Computed values

We ran r2SCAN meta-GGA on Mn hopping between interstitial positions in polar orthorhombic HfO2 (q=+3, unpaired electrons: 4) (remark: r2SCAN's barrier changed by +0.44 eV from the smaller supercell to the larger, so it may not be converged in the cell's size; this method missed its lab check) and found that its Em along [0 0 1] is 2.31 eV.
We ran HSE06 hybrid DFT on Al-vacancy-assisted migration of Al-site Y in corundum Al2O3 in R-3c, no. 167 (q=-3) and found that its 3D migration barrier is 2.39 eV and its highest solute-jump saddle-point energy Esp is 2.39 eV.
We ran CCSD(T) embedded in RPA+ on Br hopping between interstitial positions in wurtzite AlN (q=-1) (remark: r2SCAN's barrier changed by +0.30 eV from the smaller supercell to the larger, so it may not be converged in the cell's size; r2SCAN's value in the smaller cell, where this and the later corrections are taken, differs from the larger cell's by 0.31 eV; this method missed its lab check) and found that its ΔEm for migration in the (0 0 1) plane is 1.35 eV.
When W hopping between interstitial positions in wurtzite BeO in P63mc, no. 186 (q=+2, unpaired electrons: 2) is calculated with r2SCAN meta-GGA, the ΔEm for migration in the (0 0 1) plane is 1.53 eV and the three-dimensional diffusion barrier (upper limit) is 1.84 eV.
When Zr migration by the interstitial mechanism in GaP (zinc-blende, charge 0, unpaired electrons: 2) is calculated with RPA+ on r2SCAN's orbitals (remark: r2SCAN's gap at that k-point is only 0.49 eV in one structure, and the RPA is unsure at small gaps), the 3D migration barrier is 1.57 eV.
We ran r2SCAN on a learned potential's paths on Pd vacancy migration in B1 Pd2 in Pnnm, no. 58 (path: the easiest) and found that its E_mig is 1.02 eV.
We ran CCSD(T) embedded in RPA+ on Na migration by the interstitial mechanism in GeO2 (rutile, charge +1) (remark: this method missed its lab check) and found that its Em along [0 0 1] is 0.22 eV.
When O migration by the vacancy mechanism in BaNb2O6 in C2221 (charge: -2, path: the easiest) is calculated with r2SCAN on a learned potential's paths, the E_mig is 1.49 eV.
When K hopping between interstitial positions in zincblende ZnS (q=+1) is calculated with r2SCAN meta-GGA (remark: The lowest form's or the saddle's largest moves, in the smaller cell and then in HSE06, add up to over 0.8 Å, so HSE06's value is less sure; this method missed its lab check), the 3D migration barrier is 0.28 eV.
We ran r2SCAN on a learned potential's paths on Fe vacancy migration in Co1 Fe2 Ge1 in F-43m, no. 216 (path: the easiest) and found that its E_mig is 1.02 eV.
When O vacancy migration in kusachiite (Bi2CuO4) (ion charge: -2, path: the easiest) is calculated with r2SCAN on a learned potential's paths, the E_mig is 0.68 eV.
We ran r2SCAN meta-GGA on B-vacancy-assisted migration of B-site Ga in zincblende BN in F-43m, no. 216 (q=-3) and found that its 3D migration barrier is 3.30 eV and its highest solute-jump saddle-point energy Esp is 0.76 eV.
We ran HSE06 on a learned potential's paths on Ca vacancy migration in Al2 B2 Ca1 O7 in R-3c, no. 167 (ion charge: 2, path: the easiest) and found that its E_mig is 3.37 eV.
When He hopping between interstitial positions in zincblende BAs in F-43m, no. 216 (q=0) is calculated with HSE06 hybrid DFT, the 3D migration barrier is 1.26 eV.
We ran HSE06 on a learned potential's paths on O migration by the vacancy mechanism in Cs2UO4 in I4/mmm (charge: -2, path: the easiest) and found that its E_mig is 0.66 eV.
When Na migration by the interstitial mechanism in Si3N4 in P63/m (β-phase, charge +1) is calculated with HSE06 hybrid DFT, the Em along [0 0 1] is 0.01 eV.
When O-vacancy-assisted migration of O-site N in hexagonal La2O3 (q=-1) is calculated with r2SCAN meta-GGA (remark: At the highest saddle the closed shell isn't the lowest electronic state; this method missed its lab check), the ΔEm for migration in the (0 0 1) plane is 1.85 eV.
We ran RPA+ on r2SCAN's orbitals on Cd-vacancy-assisted migration of Cd-site In in zincblende CdTe (q=-1) (remark: this method missed its lab check) and found that its 3D migration barrier is 1.34 eV.
We ran HSE06 hybrid DFT on Al hopping between interstitial positions in bulk 2H-MoS2 in P63/mmc, no. 194 (q=+1) and found that its ΔEm for migration in the (0 0 1) plane is 1.35 eV.
When Cu hopping between interstitial positions in Cu3 Se3 Ta1 Te1 in R3m, no. 160 (ion charge: 1, path: the easiest) is calculated with r2SCAN on a learned potential's paths, the E_mig is 0.17 eV.
We ran HSE06 hybrid DFT on Cl hopping between interstitial positions in zincblende GaSb (q=-1) (remark: not checked against measurements) and found that its 3D migration barrier is 1.09 eV.
When H migration by the interstitial mechanism in InGaZnO4 in P2/m (ordered crystalline, charge +1) is calculated with r2SCAN meta-GGA, the Em along [0 1 0] is 0.38 eV, the Em in the (0 0 1) plane (upper bound) is 0.55 eV and the three-dimensional diffusion barrier (upper limit) is 1.38 eV.
We ran RPA+ on HSE06's orbitals on Na hopping between interstitial positions in β-Ga2O3 (q=+1) (remark: this method missed its lab check) and found that its Em along [0 1 0] is 0.39 eV.
We ran RPA+ on r2SCAN's orbitals on Fe hopping between interstitial positions in zincblende ZnTe (q=0, unpaired electrons: 2) (remark: The search reached its limit of time before it had tried every likely hop, so a lower path is likelier than usual; By HSE06's final energies the form with 4 unpaired electrons is 0.06 eV lower, but its own barrier failed a test; this method missed its lab check) and found that its 3D migration barrier is 0.51 eV.